Simulation summary

Ca2MnF6 in I4/mmm; r2SCAN+U+rVV10; total spin moment: 0.00 μB/formula unit
cubic Na3SbSe4; r2SCAN meta-GGA; total spin moment: 0.00 μB/formula unit
Ti3SiO8 in C2/c; r2SCAN+U; total spin moment: 0.00 μB/formula unit
β-Zr2O(PO4)2; r2SCAN+rVV10; total spin moment: 0.00 μB/formula unit
Ho3Zr2Al4 in P63/mcm; DFT (PBEsol) (remark: 4f moments left out); total spin moment: 0.00 μB/formula unit
CdSO4 in I-42m; r2SCAN meta-GGA; total spin moment: 0.00 μB/formula unit
Na3CdNi2F9 in P4/mmm; PBE+U; total spin moment: 0.00 μB/formula unit
Ca2Fe2Ge2N in C2/m; r2SCAN meta-GGA; total spin moment: 0.00 μB/formula unit